Computed values

compound; symmetry; system; theory; remark; result
Ir6ZnGa2Al3; Immm, No. 71; -; DFT-r2SCAN; -; "density 14.72 g/cm³; energy above competing phases 5 meV/atom; cohesive energy 5.80 eV/atom; states at Fermi level 0.11 per eV per atom"
MgPt3; Pm-3m; -; PBEsol+SOC; -; phonon-limited resistivity at 300 K 19.0 μΩ cm
HgAsP; P1, No. 1; -; DFT-r2SCAN; -; volume 24.0 Å³ per atom
(10-11) Sc3GaO6 surface; R-3, No. 148; top layer half a plane of Sc, then O and O, from the bulk band edges; DFT-HSE06; -; surface ionization energy 6.72 eV
YAg2Al3; P6/mmm, No. 191; -; DFT-PBEsol; -; "density of states within about 0.2 eV of the Fermi level 0.257 states/eV per atom; shear modulus (Hill average) 61.85 GPa; Young's modulus (Hill average) 153.7 GPa; elastic constant C11 173.2 GPa; elastic constant C12 52.39 GPa; elastic constant C13 60.84 GPa"
C7H7IO; Pca21; -; r2SCAN+rVV10; -; "energy above hull 215 meV/atom; cohesive energy 4.75 eV/atom; density 2.15 g/cm³; formation energy with spin-orbit coupling -0.089 eV/atom"
V2MoIr9; P4/mmm, No. 123; -; SevenNet-0 (machine-learned potential); -; lowest optical phonon at the zone centre (negative if imaginary) 60.16 cm⁻¹
KH3P2O6; P21/c, No. 14; -; DFT-r2SCAN; -; "gap slope with pressure 122 meV/GPa; calculated gap slope with log volume -3.10 eV; calculated least direct gap slope with log volume -3.39 eV; hydrostatic bulk modulus 25.4 GPa"
Cs2NdSmSe4; P2/m; -; r2SCAN+rVV10 shifted to the HSE06 gap; 4f levels left out; "calculated onset above band gap 0.53 eV; onset of direct absorption at 10 per μm 3.21 eV; direct absorption at 589 nm 0.00 per μm; efficiency of an ideal solar cell 0.5 μm thick by direct absorption 3.0 %"
BaAg2GeSe2S2; C2, No. 5; p-type transport; r2SCAN+SOC; The undoped crystal's own electrons and holes change the coefficient by 10 μV/K or more up to 10¹⁸ per cm³ at 900 K, and the second set's often at heavier doping and lower temperature too. Those values hang on the gap, and on giving electrons and holes the same relaxation time. r2SCAN usually makes a gap too narrow. HSE06 gives these bands a gap of 1.29 eV; "Seebeck coefficient at 600 K (doping 1e+18 per cm³) 481 μV/K; Seebeck coefficient at 600 K (doping 1e+19 per cm³) 286 μV/K; Seebeck coefficient at 600 K (doping 1e+20 per cm³) 117 μV/K"
NaAc2FeSe6; Fm-3m, No. 225; -; DFT-r2SCAN; -; "density of states within about 0.2 eV of the Fermi level 0.404 states/eV per atom; spin polarisation near the Fermi level -29.17 %; largest spin moment on one atom 2.911 μB"
K4Cu2Te2S; Pbcn, No. 60; -; DFT-r2SCAN; -; formation energy -0.88 eV per atom
Al2CO; Pna21, No. 33; -; DFT-r2SCAN; -; highest polar longitudinal frequency 960 cm-1
(001) pyrite-type SiN2 surface; -; slab thickness = 8.9 Å; DFT-r2SCAN; -; "share of 589 nm light that the free film absorbs 0.000 %; share of 193 nm light that the free film absorbs 8.709 %"
Li2ZnGe; F-43m, No. 216; -; DFT-r2SCAN; -; mean electronic permittivity 21.67
Cs2RbMn3Cl9; R-3m, No. 166; -; r2SCAN+U+rVV10; -; "electrons per atom (filled shells, Cs 5p) 6.0; band centre from the valence band top (filled shells, Cs 5p) -6.60 eV; electrons per atom (filled shells, Rb 4p) 6.0; band centre from the valence band top (filled shells, Rb 4p) -9.54 eV; electrons per atom (filled shells, Mn 3d) 5.2; band centre from the valence band top (filled shells, Mn 3d) -2.72 eV"
CrRh4AgGa2; P4/mmm, No. 123; -; DFT-r2SCAN; -; resistivity times mean free path along worst axis 24.9 ×10⁻¹⁶ Ω m²
Y6NiAs2; P-62m, No. 189; -; DFT-r2SCAN; metallic, and in good metals electrons carry most of the heat; "bulk over shear modulus 1.75; longitudinal sound speed 4.66 km/s; transverse sound speed 2.66 km/s; mean sound speed 2.95 km/s; Debye temperature 302 K; minimum lattice thermal conductivity 0.65 W/(m K)"
Ca4InO5; I4/m, No. 87; -; DFT-r2SCAN; -; magnetic moment 0.00 μB per atom
BaZn2F6; C2/m; -; DFT-r2SCAN; has imaginary modes; "most imaginary phonon frequency -22 cm-1; highest phonon frequency 479 cm-1; highest longitudinal phonon frequency at gamma 479 cm-1"
Ta17Mo18CuC18; P3m1, No. 156; NM calculation; DFT-r2SCAN; -; "density 11.97 g/cm³; cohesive energy 7.35 eV/atom; states at Fermi level 0.314 per eV per atom"
LiCd2InSe4; I-42m, No. 121; -; PBE0; -; calculated smallest direct gap 2.702 eV
Ti2RuC; P63/mmc, No. 194; -; DFT-r2SCAN; -; "density of states within about 0.2 eV of the Fermi level 0.704 states/eV per atom; shear modulus (Hill average) 74.38 GPa; Young's modulus (Hill average) 200.2 GPa; elastic constant C11 378.8 GPa; elastic constant C12 129.2 GPa; elastic constant C13 130.7 GPa"
trigonal GeSb4Te7; -; Re-for-Sb substitution (site 1 of 2), 1-in-12 replacement; r2SCAN+rVV10; -; "lattice constant a 4.264 Å; lattice constant c 23.54 Å; mean distance from the doped site to its 6 nearest neighbours 2.711 Å; change in volume per atom -1.734 %"
Sr2SnAsP; P21/m, No. 11; -; r2SCAN+SOC; -; "valence spin splitting 0.00 meV; valence spin splitting coefficient α 0.00 eV Å; conduction spin splitting 0.00 meV; conduction spin splitting coefficient α 0.00 eV Å"
HfIr4Zn2Ga; P4/mmm, No. 123; -; DFT-r2SCAN; -; "absorption of a small sphere in water (400 to 700 nm) 11 μm²/μm³; absorption of a small sphere in water (700 to 1350 nm) 6.5 μm²/μm³"
Mg3InAl; Pnma; -; DFT-r2SCAN; -; "unscreened plasma energy of free electrons 6.59 eV; least unscreened plasma energy over polarisations 5.74 eV; lowest plasmon 12.10 eV; plasmonic quality −ε1/ε2 at 633 nm 1.7; sunlight absorbed by an opaque piece 16 %; daylight through a 10 nm film 15 %"
amorphous Co-B-C (22 at.% B and 10 at.% C, balance Co); -; -; DFT-r2SCAN; a learned potential made the glass; "harmonic heat capacity (500 K) 0.528 J/(g K); harmonic heat capacity (600 K) 0.540 J/(g K)"
Y5ZrZn6; Cmmm, No. 65; -; DFT-r2SCAN; -; "elastic constant (C44) 52.9 GPa; elastic constant (C55) 52.3 GPa; elastic constant (C66) 21.6 GPa"
SiP; P-3m1, No. 164; biaxially strained by -0.5% in the (0001) plane; r2SCAN+D3(BJ); -; "lowest optical phonon at the zone centre (negative if imaginary) 115.4 cm⁻¹; mean lattice thermal conductivity at 300 K 81.93 W/(m K); lattice thermal conductivity across the c axis at 300 K 120.3 W/(m K); lattice thermal conductivity along the c axis at 300 K 5.232 W/(m K); mean lattice thermal conductivity at 300 K with a single isotope of each element 84.21 W/(m K)"
Co5Ni2Rh; Pmmn, No. 59; -; DFT-r2SCAN; -; "plasma frequency 4.81 eV; rms Fermi velocity 4.27 ×10⁵ m/s; resistivity times mean free path 11.7 ×10⁻¹⁶ Ω m²; lowest plasma frequency 4.67 eV; highest plasma frequency 4.89 eV; resistivity times mean free path along best axis 10.2 ×10⁻¹⁶ Ω m²"
chalcopyrite-type ZnGeP2; -; -1.5% (110) biaxial strain, out-of-plane dimension fixed; DFT-HSE06; doubtful; electron effective mass 0.33 electron masses